Computed values

rhombohedral Ca4N2ClI (R-3m)
functional: DFT-HSE06
lattice parameter a: 3.728 Å
c-axis length: 41.67 Å
ρ: 3.482 g/cm³
mean NN distance: 2.632 Å
minimum distance from Cl to its nearest neighbors: 2.982 Å
longest center-to-vertex distance in the Cl coordination polyhedron: 2.982 Å

cubic Gd3Ga5O12 (Ia-3d), (100) facet
functional: DFT-r2SCAN
γ_surf: 1.52 J m⁻²

monoclinic BaCa4Te5 (C2/m)
functional: DFT-HSE06
calculated energy band gap: 2.22 eV

Nb3Rh2Au (P4/mmm)
functional: DFT-r2SCAN
ε2^inter(3 eV): 18
ε2^inter(5 eV): 12